Simulation summary

r²SCAN predicts that Al2ZnHf6 in P-62m, #189 has a magnitude of CQ(Al) of 12.0 MHz and a max. NQR freq. (Al) of 3.59 MHz.
r²SCAN predicts that RhNiMo6 in Pm-3, #200 has a density of states within about 0.4 eV of the Fermi energy of 1.119 states/eV per atom, a GH of 101.8 GPa, a modulus of elasticity (Hill average) of 271.4 GPa, a mixing energy relative to Mo3Rh and Mo3Ni in the Pm-3n structure of 7.621 meV per atom, a Hill-averaged Poisson ratio of 0.333 and a vL (polycrystal) of 6.283 km s⁻¹.
r²SCAN gives In4Pd2YLa in Amm2, #38 an EFG Vzz (La) of 7.19 ×10²¹ V/m², a η of the EFG at La of 0.11, a magnitude of CQ(La) of 35.8 MHz, a max. NQR freq. (La) of 7.67 MHz, an EFG Vzz (Y) of 5.05 ×10²¹ V/m² and a η of the EFG at Y of 0.88.
r2SCAN+U gives NiP4O11 in P-1, #2 a θCW of 1.7 K.
r²SCAN predicts that the (331) surface of Co8N in Fm-3m has a surface energy per unit area of 2.29 J m⁻².
HSE06 predicts that Li5NiF8 in Cmmm has a largest unsigned sphere-projected magnetic moment among nickel sites of 0.85 μ_B.
r2SCAN + spin-orbit coupling gives electrons in Ag3SiF7 in Cm, #8 a peak thermoelectric power factor per relaxation time at room temperature of 3.3 ×10¹⁰ W/(m K² s), a peak thermoelectric power factor per relaxation time at 600 K of 9.0 ×10¹⁰ W/(m K² s) and a peak thermoelectric power factor per relaxation time at 900 K of 16 ×10¹⁰ W/(m K² s).
HSE06 gives Sn2In2S5 in C2/m, #12 a calculated band gap of 0.61 eV.
RPA@r2SCAN gives YZrSbO6 in P312 (remark: doubtful: it includes the strain energy of another functional's geometry) a formation enthalpy of -2.91 eV atom⁻¹.
HSE06 predicts that KPuSnF6 in P3 has a calculated min. direct gap of 3.65 eV.
r²SCAN predicts that La13Gd3O24 in C2 has a ratio of bulk modulus to shear modulus of 2.74, a longitudinal sound velocity vL of 5.42 km s⁻¹, a transverse wave speed cT of 2.69 km s⁻¹, a Debye velocity of 3.02 km s⁻¹, a T_Debye of 344 K and a minimum lattice thermal conductivity of 0.88 W/(m K).
r2SCAN + spin-orbit coupling gives holes in BaPtF in R-3m (remark: The undoped crystal's own electrons and holes change the coefficient by 10 μV/K or more up to 10¹⁹ per cm³ at 600 K and up to 10²⁰ at 900 K, and the second set's often at heavier doping and lower temperature too. Those values, of which some even have their sign reversed, hang on the gap, and on giving electrons and holes the same relaxation time. r2SCAN usually makes a gap too narrow. HSE06 gives these bands a gap of 0.75 eV) a S at carrier concentration 1e+18 cm⁻³ and T = 900 K of -201 μV K⁻¹, a S at carrier concentration 1e+19 cm⁻³ and T = 900 K of -134 μV K⁻¹, a S at carrier concentration 1e+20 cm⁻³ and T = 900 K of 343 μV K⁻¹ and a S at carrier concentration 1e+21 cm⁻³ and T = 900 K of 235 μV K⁻¹.